DFT results

With TM, we obtain for tetragonal RbCsAg₄P₂ in I4̄m2 an average electron effective mass of 0.25 mₑ.

Calculations on orthorhombic BaCdF₄ in Cmc2₁ with r²SCAN yield an average electron effective mass of 0.60 mₑ.

Calculations on triclinic C₁₅H₁₂ClFN₂O₅ in P1̄ with r2SCAN+rVV10 yield an average electron effective mass of 23.00 mₑ.

With r²SCAN, we obtain for orthorhombic RbNa₂Pu₂O₇ in Cmcm an average electron effective mass of 4.20 mₑ.

With r²SCAN, we obtain for tetragonal NaMgAsO₄ in I4̄ an average electron effective mass of 0.48 mₑ.

Calculations on monoclinic NaTl₂PaTe₄ in P2/m with r2SCAN+rVV10 yield an average electron effective mass of 6.50 mₑ.

Calculations on rhombohedral Cs₃Tl₃PbCl₈ in R3̄m with r2SCAN+rVV10 yield an average electron effective mass of 0.58 mₑ.

With r2SCAN+U+rVV10, we obtain for triclinic C₄H₁₂Co₂N₂O₈P₂ in P1̄ an average electron effective mass of 28.00 mₑ.

With r2SCAN+rVV10, we obtain for orthorhombic CsNd₂CuSe₄ in Cmcm an average electron effective mass of 0.57 mₑ.

With GGA-PBEsol, we obtain for orthorhombic Ga₄AlB₃P₈ in Pmm2 (remark: doubtful: the gap is so narrow that the bands may be inverted) an average electron effective mass of 0.35 mₑ.

Calculations on β-TeO2 in Pbca (-0.8% uniaxial strain along [001]) with rev-vdW-DF2 yield an average electron effective mass of 0.49 mₑ.

With r²SCAN, we obtain for rhombohedral Sn₄S₆SeTe in R3m an average electron effective mass of 0.39 mₑ.